DFT results

At the r2SCAN+rVV10 level, orthorhombic ordered Rb<sub>0.5</sub>Li<sub>0.5</sub>LaS<sub>2</sub> (space group Cmcm, no. 63) shows a Li quadrupolar coupling magnitude of 0.056 MHz, a highest nuclear quadrupole resonance frequency of lithium of 0.028 MHz, an EFG tensor eigenvalue V<sub>zz</sub> for La of 3.31 ×10²¹ V/m², an EFG asymmetry parameter η at the La site of 0.43, a La quadrupolar coupling magnitude of 16.5 MHz and a highest nuclear quadrupole resonance frequency of lanthanum of 3.46 MHz.

At the r2SCAN+rVV10 level, rhombohedral ordered Rb<sub>0.5</sub>Na<sub>0.5</sub>BBr<sub>4</sub> (space group R-3, no. 148) shows a Na quadrupolar coupling magnitude of 0.283 MHz, a highest nuclear quadrupole resonance frequency of sodium of 0.142 MHz, an EFG tensor eigenvalue V<sub>zz</sub> for B of -0.157 ×10²¹ V/m², an EFG asymmetry parameter η at the B site of 0.00, a B quadrupolar coupling magnitude of 0.154 MHz and a highest nuclear quadrupole resonance frequency of boron of 0.077 MHz.